| crystal | symmetry | functional | remark | result |
|---|---|---|---|---|
| Cu4Ga3AlSe8 | P1 | r²SCAN | signs depend on the cell's orientation | ionic part of the EO coefficient r21 0.49 pm/V; ionic part of the EO coefficient r31 -0.47 pm/V; ionic part of the EO coefficient r62 0.41 pm/V; ionic part of the EO coefficient r53 -0.40 pm/V; ionic part of the EO coefficient r63 0.39 pm/V; ionic part of the EO coefficient r41 0.35 pm/V |
| Cs₂Hg₃Br₈ | C2/m | r²SCAN+rVV10 | - | conduction-band effective mass at 30° from [101] 0.56 m₀; effective electron mass in the b direction 0.64 m₀; conduction-band effective mass at 21° from [101̄] 0.72 m₀ |
| MgFeRh₄Ga₂ | P4/mmm | r²SCAN | - | n(Ga 4p) per atom summed over filled states 2.4; band center ε_4p − EF of occupied Ga states -3.87 eV |
| SrCa₂N₂ | P3̄m1 | PET-OMat-S+D3(BJ) (machine-learned potential) | - | elastic modulus C44 50.92 GPa; Poisson's ratio from the Hill-averaged bulk and shear moduli 0.293; longitudinal acoustic velocity (polycrystalline average) 5.616 km s⁻¹; polycrystalline transverse sound velocity 3.038 km s⁻¹; Debye temperature (elastic) 383.4 K |